PBEsol run on Pb4SrS5 (Immm) finished: volume of the unit cell (Z = 2) = 517.6 Å³